DFT results

Within DFT-r2SCAN, tetragonal CuAgAsO4 [I-4] is found to have a lowest zone-centre optic mode frequency (negative when imaginary) of 77.78 cm^-1.

tetragonal Ba2As [I4/mmm] was studied in MACE-MPA-0 (machine-learned potential), where its lowest zone-centre optic mode frequency (negative when imaginary) equals 22.45 cm^-1.

Within PET-OMAD-S (machine-learned potential), orthorhombic GeSiC [Imm2] is found to have a lowest zone-centre optic mode frequency (negative when imaginary) of 151.1 cm^-1.

monoclinic SrSe4 [C2/c] was studied in HISS (remark: doubtful: this method may have relaxed the cell to another structure than the given one), where its lowest zone-centre optic mode frequency (negative when imaginary) equals 12.61 cm^-1.

orthorhombic GaInAs2 [Pmn2_1] was studied in DFT-r2SCAN, where its lowest zone-centre optic mode frequency (negative when imaginary) equals 43.01 cm^-1, its average lattice thermal conductivity at 300 K equals 16.32 W/mK and its κl,avg (300 K, no isotope scattering) equals 16.42 W/mK. Experimentally, In0.5Ga0.5As (alloy, F-43m) has a thermal conductivity of 0.05 W/(cm K) (polycrystal, lattice part, minimum of the alloy series).

monoclinic SnGe3SeTe3 [Pm] (-0.5% biaxial strain in the (001) plane) was studied in rVV10, where its lowest zone-centre optic mode frequency (negative when imaginary) equals 17.17 cm^-1.

Within DFT-PBEsol, tetragonal GaIn3Sb4 [I-42m] is found to have a lowest zone-centre optic mode frequency (negative when imaginary) of 38.85 cm^-1, an average lattice thermal conductivity at 300 K of 10.12 W/mK, a κ_lat ⊥ c at 300 K of 10.33 W/mK, a c-axis component of the lattice thermal conductivity tensor at 300 K of 9.692 W/mK and a κl,avg (300 K, no isotope scattering) of 10.17 W/mK.

Within DFT-PBEsol, tetragonal ZnAgCuSiS4 [I-4] is found to have a lowest zone-centre optic mode frequency (negative when imaginary) of 61.38 cm^-1.

monoclinic InCdTi10 [C2/m] (-3% uniaxial strain along [100]) was studied in DFT-HSE06, where its lowest zone-centre optic mode frequency (negative when imaginary) equals 58.05 cm^-1.

orthorhombic Li2SiSe3 [Imm2] was studied in B3LYP, where its lowest zone-centre optic mode frequency (negative when imaginary) equals 65.46 cm^-1.

monoclinic SnHf2S4TeSe [Cm] was studied in rVV10, where its lowest zone-centre optic mode frequency (negative when imaginary) equals 37.93 cm^-1.

tetragonal Li3PSe4 [I-42m] was studied in SevenNet-0 (machine-learned potential), where its lowest zone-centre optic mode frequency (negative when imaginary) equals 42.56 cm^-1.

Within DFT-r2SCAN, monoclinic MoHgO4 [C2/c] is found to have a lowest zone-centre optic mode frequency (negative when imaginary) of 64.05 cm^-1, a ⟨ε∞⟩ of 4.952 and a directionally averaged long-wavelength refractive index of 2.225.

Within DFT-PBEsol, Rb2ThSnS4 [P2/m] is found to have a lowest zone-centre optic mode frequency (negative when imaginary) of 44.60 cm^-1, a ⟨ε∞⟩ of 6.036 and a directionally averaged long-wavelength refractive index of 2.457.

RbNaCa2P2 [P4mm] was studied in PET-MAD-S 1.6 (machine-learned potential), where its lowest zone-centre optic mode frequency (negative when imaginary) equals 25.26 cm^-1.

Within DFT-PBEsol, orthorhombic NiZrB4 [Cmmm] is found to have a lowest zone-centre optic mode frequency (negative when imaginary) of 156.9 cm^-1, an electron-phonon coupling constant λ of 0.340 and an electronic MFP λe (T = 300 K) of 7.707 nm.

Within DFT-HSE06, tetragonal AlIrTa [I4mm] is found to have a lowest zone-centre optic mode frequency (negative when imaginary) of 136.0 cm^-1.

Co3Si [Pm-3m] (-0.75% biaxial strain in the (111) plane) was studied in DFT-r2SCAN, where its lowest zone-centre optic mode frequency (negative when imaginary) equals 196.9 cm^-1.

Within DFT-PBEsol, tetragonal Cu2Ni3Ti [P4/mmm] is found to have a lowest zone-centre optic mode frequency (negative when imaginary) of 134.2 cm^-1.

Within DFT-HSE06, tetragonal GaMn2AgTe4 [I-42m] is found to have a lowest zone-centre optic mode frequency (negative when imaginary) of 38.93 cm^-1.

Within r2SCAN+D3(BJ), rhombohedral Te2As2S [R-3m] (at 2 GPa) is found to have a lowest zone-centre optic mode frequency (negative when imaginary) of 52.02 cm^-1.

Within DFT-r2SCAN, SiSn [P63mc] is found to have a lowest zone-centre optic mode frequency (negative when imaginary) of 30.36 cm^-1.

Within r2SCAN+D3(BJ), Hf2TaSe3Te3 [P3m1] (-1.5% biaxial strain in the (0001) plane) is found to have a lowest zone-centre optic mode frequency (negative when imaginary) of 18.06 cm^-1.

Within DFT-HSE06, WPtRu [P4/nmm] is found to have a lowest zone-centre optic mode frequency (negative when imaginary) of 49.57 cm^-1.

rhombohedral AlKC2O6 [R-3] was studied in DFT-PBEsol, where its lowest zone-centre optic mode frequency (negative when imaginary) equals 123.0 cm^-1, its ⟨ε∞⟩ equals 2.603, its directionally averaged long-wavelength refractive index equals 1.613 and its birefringence Δn (ne − no) equals -0.192.

MoBr6 [R-3] (at 2 GPa) was studied in DFT (LDA), where its lowest zone-centre optic mode frequency (negative when imaginary) equals 61.73 cm^-1.

Within HSE12s, L12 Ni3Mn (-0.8% biaxial strain in the (001) plane) is found to have a lowest zone-centre optic mode frequency (negative when imaginary) of 160.4 cm^-1.

CaF2-type NiSi2 (+2% biaxial strain in the (001) plane) was studied in GFN1-xTB (tight binding), where its lowest zone-centre optic mode frequency (negative when imaginary) equals 152.5 cm^-1.

monoclinic GaIn3Ca2Te8 [Pm] was studied in PET-OMat-S (machine-learned potential), where its lowest zone-centre optic mode frequency (negative when imaginary) equals 22.17 cm^-1.

Within PET-MAD-S 1.6 (machine-learned potential), tetragonal Ga2GeS [I-42d] is found to have a lowest zone-centre optic mode frequency (negative when imaginary) of 68.18 cm^-1.

Within DFT-PBEsol, rhombohedral GaLuO3 [R32] is found to have a lowest zone-centre optic mode frequency (negative when imaginary) of 121.5 cm^-1, a ⟨ε∞⟩ of 4.521, an average lattice thermal conductivity at 300 K of 3.958 W/mK, a κ_lat ⊥ c at 300 K of 4.214 W/mK, a c-axis component of the lattice thermal conductivity tensor at 300 K of 3.448 W/mK and a κl,avg (300 K, no isotope scattering) of 3.961 W/mK.

Within DFT-PBEsol, rhombohedral Bi4Ga4CdTe [R3m] (+1.5% biaxial strain in the (11-20) plane) is found to have a lowest zone-centre optic mode frequency (negative when imaginary) of 21.26 cm^-1.